1. tetragonal Lu$_{2}$WO$_{6}$ in P4$_{2}$/mnm: GGA-PBE total magnetic moment per formula unit 0.00 μB
2. monoclinic GaGeO$_{3}$ in P2$_{1}$/c: r2SCAN meta-GGA total spin moment 0.00 μB per formula unit
3. monoclinic Ni$_{3}$Ag$_{2}$Cu$_{2}$ in C2/m: SOGGA (remark: another spin order may be lower) magnetic moment per formula unit 1.14 μB
4. orthorhombic NaLiSiO$_{3}$ in Pna2$_{1}$: r2SCAN meta-GGA magnetic moment 0.00 μB/formula unit
5. cubic La$_{4}$Os$_{6}$O$_{19}$ in I23: r2SCAN meta-GGA total magnetic moment 2.00 μB/formula unit
6. rhombohedral Ta$_{7}$Cr in R$\bar{3}$m: r2SCAN meta-GGA magnetic moment per formula unit 0.00 μB
7. monoclinic Sr$_{8}$Fe$_{2}$O$_{7}$N$_{2}$ in C2/m: r²SCAN+rVV10 total spin moment 0.00 μB/formula unit
8. rhombohedral Fe$_{7}$Co in R$\bar{3}$m: r2SCAN meta-GGA magnetic moment 20.26 μB/formula unit
9. cubic TiFe$_{4}$Ir in F$\bar{4}$3m: r2SCAN meta-GGA (remark: doubtful) total spin moment 10.13 μB per formula unit
10. tetragonal Fe$_{4}$Mo$_{3}$O$_{14}$ in I$\bar{4}$2m: r²SCANh (remark: the magnetic order is undecided) net moment per formula unit 0.00 μB
11. orthorhombic SnSbSe$_{2}$Cl in Pnma: r²SCAN+rVV10 magnetic moment 0.00 μB/formula unit
12. orthorhombic CuZnPtO$_{4}$ in Imma: r2SCAN meta-GGA net magnetic moment 0.00 μB per formula unit
13. monoclinic YSc$_{3}$O$_{6}$ in P2$_{1}$/m: r2SCAN meta-GGA total spin moment 0.00 μB/formula unit
14. CsLiZnSe2 in I-4m2: r2SCAN meta-GGA total magnetic moment 0.00 μB/formula unit
15. kesterite Ag$_{2}$ZnSiS$_{4}$: r²SCAN+rVV10 magnetic moment 0.00 μB/formula unit
16. hexagonal terbium indate in P6$_{3}$cm: HSE06 hybrid DFT (remark: 4f moments left out) magnetic moment 0.00 μB per formula unit
17. cubic Ni$_{21}$In$_{2}$P$_{6}$ in Fm$\bar{3}$m: GGA-PBE net moment 0.00 μB per formula unit
18. Ba5PrCoHf5O18 in R3: r²SCAN+rVV10 (remark: 4f moments left out) net magnetic moment per formula unit 0.00 μB
19. monoclinic K$_{2}$Sc$_{12}$Ge$_{3}$P$_{2}$S$_{10}$ in C2/m: r2SCAN meta-GGA magnetic moment 0.00 μB/formula unit
20. tetragonal RbSn$_{2}$F$_{5}$ in I4/mmm: r²SCAN+rVV10 net moment per formula unit 0.00 μB
21. tetragonal NdCr$_{2}$AsO in I4$_{1}$/amd: BEEF-vdW (remark: 4f moments left out) net magnetic moment 0.00 μB/formula unit
22. cubic Mg$_{26}$FeO$_{27}$ in Fm$\bar{3}$m: r2SCAN meta-GGA (remark: the magnetic order is undecided) total spin moment 4.00 μB/formula unit
23. DyCo3B2 in P6/mmm: r2SCAN meta-GGA (remark: 4f moments left out) total spin moment 0.00 μB/formula unit
24. cubic iron platinum (FePt) in Pm$\bar{3}$m: GGA-PBE (remark: not the ground state) net magnetic moment 3.44 μB per formula unit
25. orthorhombic ErGaO$_{3}$ in Cmcm: r2SCAN meta-GGA (remark: 4f moments left out) net magnetic moment 0.00 μB per formula unit
26. hexagonal dihafnium sulfide (Hf$_{2}$S) in P6$_{3}$/mmc: rev-vdW-DF2 total spin moment per formula unit 0.00 μB
27. tetragonal VCrCo$_{2}$ in P4/mmm: r2SCAN meta-GGA magnetic moment 4.9 μB/formula unit
28. hexagonal V$_{2}$Fe$_{5}$ in P6/mmm: r2SCAN meta-GGA total magnetic moment 7.73 μB per formula unit
29. Zn2P2Se6 in C2/c: r²SCAN+U+rVV10 total magnetic moment 0.00 μB/formula unit
30. rutile-type iron difluoride: revPBE magnetic moment 0.00 μB per formula unit
31. orthorhombic Y$_{3}$Ge$_{2}$Sb in Pmmn: r2SCAN meta-GGA total magnetic moment per formula unit 0.00 μB
32. Pr7O8Te2 in P-4m2: r²SCAN+D4 (remark: 4f moments left out) total spin moment per formula unit 0.00 μB